With r2SCAN meta-GGA, we obtain for PdSc2 (No. 62) a Sc–Pd nearest-neighbor distance of 2.67 angstrom.

With r²SCAN with HSE06 band edges, we obtain for N on P's site in ZnSnP14 (Pnma) (site 8d at 0.14 0.05 0.12, in the growth that favours it most) an E_form (EF at midgap) of 1.19 eV.

With r2SCAN meta-GGA, we obtain for K3EuAs2O8 (No. 11) a volume magnetization μ0M of 0.32 T.

Calculations on holes in Rb2AgPS4 (P-1) with HSE06+SOC yield a maximum S²σ/τ at 300 K of 11 ×10¹⁰ W/(m K² s), a maximum S²σ/τ at 600 K of 15 ×10¹⁰ W/(m K² s) and a maximum S²σ/τ at 900 K of 16 ×10¹⁰ W/(m K² s).

With r2SCAN meta-GGA, we obtain for the XPS O 1s signal of Cu2La2O5 (No. 55) (reference: IrO2, in space group 136) a VBM-referenced binding energy (BE) of 528.72 eV, a XPS chemical shift of -1.28 eV, a core-level shift excluding final-state screening of -2.07 eV and a final-state part of the XPS binding energy shift of 0.78 eV.

Calculations on the (111) surface of Ni3Pd4Ga (Im-3m) (no spin) with GGA-PBEsol yield a specific surface energy of 2.10 J m⁻².

Calculations on Y2CaS3 (No. 71) with r2SCAN meta-GGA yield a 450 nm reflectance of 4 %, a 550 nm reflectance of 53 %, a 633 nm reflectance of 77 % and a 650 nm reflectance of 79 %.

Calculations on Ga2Sc (No. 191) with r2SCAN meta-GGA yield a Vzz(Sc) of -1.78 ×10²¹ V/m², a ηQ(Sc) of 0.00, a magnitude of the Sc quadrupole coupling constant of 9.47 MHz, a highest nuclear quadrupole resonance frequency of scandium of 2.03 MHz, a Vzz(Ga) of 3.93 ×10²¹ V/m² and a ηQ(Ga) of 0.00.